| formula | space group | system | functional | remark | result |
|---|---|---|---|---|---|
| intermetallic Ni$_{5}$CuAl$_{4}$ | P4/mmm | - | SCAN | - | calculated band gap 0.0 eV |
| KAg$_{3}$Mg$_{4}$F$_{12}$ (potassium silver magnesium fluoride) | Im$\bar{3}$ | - | r2SCAN shifted to the HSE06 gap | - | refractive index extrapolated to infinite wavelength 1.53; electronic dielectric constant 2.33; index of refraction at 589 nm 1.54; Abbe value 73; absorption threshold for vertical transitions at α = 1 μm⁻¹ 5.49 eV; calculated optical absorption onset relative to E$_{g}$ 0.90 eV |
| Ca$_{2}$HfZrSb$_{4}$ (calcium hafnium zirconium antimonide) | P2/m | - | rev-vdW-DF2 | - | calculated band gap 0.0 eV |
| Ta$_{2}$Ti$_{2}$CN$_{3}$ | Pm | with the lattice vectors of Ta$_{2}$W$_{2}$CN$_{3}$ | HSE06 | - | density of electronic states g(E) within roughly 0.2 eV on either side of the Fermi level 0.159 states/eV per atom; spin polarisation near the Fermi level -5.79 %; maximum site-projected spin moment 0.635 μ_B |
| TaFe4Ni | F-43m | - | r2SCAN | - | ε′(633 nm) -1.5; imaginary permittivity ε″ at 633 nm 29 |
| intermetallic Sr$_{2}$Mg$_{4}$Au$_{3}$Zn | P$\bar{4}$m2 | - | r2SCAN | - | EFG V$_{zz}$ (Sr) 1.30 ×10²¹ V/m²; EFG asymmetry parameter η at the Sr site 0.10; absolute value of the nuclear quadrupole coupling constant of strontium 9.59 MHz; highest pure quadrupole resonance frequency of strontium 1.60 MHz |
| MgZn$_{2}$BeO$_{4}$ (magnesium zinc beryllium oxide) | I$\bar{4}$2m | (101) slab, half a plane of Be termination above O | r2SCAN | - | γ$_{surf}$ 1.8 J m-2 |
| (331) intermetallic V$_{2}$MoIn surface | Fm$\bar{3}$m | - | r2SCAN | - | γ$_{surf}$ 2.1 J m-2 |
| MgNi$_{27}$Si$_{26}$ (magnesium nickel silicide) | Pm$\bar{3}$m | - | r2SCAN | - | formation enthalpy -0.3 eV per atom |
| intermetallic Ga$_{5}$Al$_{3}$ | C2/m | - | r2SCAN | - | volume per atom 17 Å^3/atom |
| In$_{1.5}$Gd$_{0.5}$O$_{3}$ | Ia$\bar{3}$ | substitutionally disordered alloy | r2SCAN | - | E$_{mix}$ 31.6 meV/atom; alloy interaction parameter 0.421 eV per shared site; net spin magnetization 0.00 μ_B/atom; crystallographic density D$_{x}$ 7.21 g cm⁻³; (V − V$_{Vegard}$)/V$_{Vegard}$ 0.2 % |
| In$_{3}$Al$_{2}$As$_{5}$ (indium aluminum arsenide) | R3m | at a pressure of 1 GPa | r2SCAN | - | lowest optical phonon frequency at Γ (imaginary shown as negative) 34.82 cm^-1 |
| intermetallic Mg$_{3}$PdAu$_{12}$ | P4/mmm | - | r2SCAN | metallic, and in good metals electrons carry most of the heat | B/G ratio 5.03; longitudinal sound velocity 3.32 km/s; transverse speed of sound 1.32 km/s; Debye sound velocity v$_{D}$ 1.49 km/s; Debye temperature T$_{D}$ 172 K; κ$_{min}$ 0.50 W/(m K) |
| La4IrO7 | C2/m | (30-2) surface, ending in 2 O (out of La2IrO7) over La, La2IrO5 (out of La2IrO7) and La | r2SCAN | - | γ$_{surf}$ 1.1 J m-2 |
| Sr2SnBiN | P4/mmm | - | HSE06 | - | calculated band gap 0.0 eV |
| CaPd3O6 | Cmmm | - | HSE06 | - | volume per atom 11 Å^3/atom |
| MnGa$_{2}$Si$_{3}$ (manganese gallium silicide) | Cm | - | r2SCAN | the magnetic order is undecided | magnetization M 0.1 μ_B/atom |
| Sr$_{4}$Ti$_{4}$O$_{11}$ (strontium titanium oxide) | Amm2 | - | r2SCAN+U | - | crystallographic density D$_{x}$ 4.93 g cm⁻³ |
| Y2CuGa | P21/m | - | r2SCAN | - | bulk resistivity times mean free path along the axis where the product is largest 43.1 ×10⁻¹⁶ Ω m²; spin polarization of the current 11 % |
| BiCdSe$_{2}$Cl | C2/m | - | r2SCAN+rVV10 | - | average atomic basin volume of bismuth from Bader analysis 24.8 Å³; average atomic basin volume of cadmium from Bader analysis 17.3 Å³; average atomic basin volume of selenium from Bader analysis 29.3 Å³; average atomic basin volume of chlorine from Bader analysis 30.6 Å³ |
| Ti$_{3}$Ge (titanium germanide) | Pm$\bar{3}$n | - | optB88-vdW | - | formation enthalpy -0.4 eV per atom |
| Cd4TeSeS2 | I-42m | - | r2SCAN+rVV10 and r2SCAN | - | centre of the most intense infrared absorption band 246 cm^-1; absolute infrared intensity of the most intense band 768 km/mol; total infrared absorption intensity 1859 km/mol; wavenumber of the highest-lying longitudinal polar phonon 278 cm^-1 |
| PdSO$_{4}$ | P4$_{2}$/m | T/K = 600 | r2SCAN | - | median phonon MFP for thermal transport 19 nm; thermal-conductivity-weighted median phonon group velocity 2.5 km/s; median lifetime of heat-carrying phonons 6.9 ps |
| L21 NdAu2In | - | - | r2SCAN | - | Drude plasma frequency 5.8 eV; Fermi-surface rms of the electron group velocity 0.87 ×10⁶ m/s; logarithmic average phonon frequency ω$_{log}$ 3.4 meV; λ-weighted rms phonon frequency √⟨ω²⟩ 6.1 meV; λ⟨ω²⟩ 40 meV²; phonon energy at 50% of the integrated e-ph coupling strength λ 3.0 meV |
| CdAlAsSe | R3m | Fe on Al's site | r2SCAN+rVV10 with HSE06 band edges | - | unpaired-electron count n$_{unp}$ at a net charge of 0 5; unpaired-electron count n$_{unp}$ at a net charge of -1 4 |
| C6H16F2N2O6SU | P-1 | - | HSE06 | - | calculated minimum direct band gap 4.50 eV; calculated E$_{g}$^SOC 4.31 eV; calculated E$_{g}$^dir (with SOC) 4.31 eV |
| intermetallic SrLaIn$_{4}$ | Imm2 | - | r2SCAN | - | volume per atom 29 Å^3/atom |
| Cd2Sn2Sb3As | C2 | - | r2SCAN+rVV10 | - | arsenic 4p density of states at the Fermi energy per eV per arsenic atom 0.003 |
| ZnBeS2 | Pmn21 | electrons | r2SCAN + SOC | - | Seebeck coefficient S at T = 600 K and doping concentration 1e+18 cm⁻³ -511 μV K⁻¹; Seebeck coefficient S at T = 600 K and doping concentration 1e+19 cm⁻³ -318 μV K⁻¹; Seebeck coefficient S at T = 600 K and doping concentration 1e+20 cm⁻³ -160 μV K⁻¹; Seebeck coefficient S at T = 600 K and doping concentration 1e+21 cm⁻³ -58 μV K⁻¹ |
| CuSc$_{5}$S$_{8}$ (copper scandium sulfide) | F$\bar{4}$3m | - | r2SCAN | signs depend on the cell's orientation | Pockels tensor component r$_{41}$ -2.50 pm/V |
| BaLaZnRuO$_{6}$ | P1 | - | r2SCAN | - | hole mass m$_{h}$ at 17° off the b-axis 3.7 m0; hole effective mass at 18 degrees from the crystallographic c direction 5.5 m0; hole effective mass at 2° from the normal to the bc plane 33 m0 |
| Mg2In2Se5 | P-3m1 | Pr on In's site, in the growth that favours it most | r2SCAN+rVV10 with HSE06 band edges | - | ΔH$_{f}$ (E$_{F}$ = E$_{VBM}$ + E$_{g}$/2) 1.74 eV |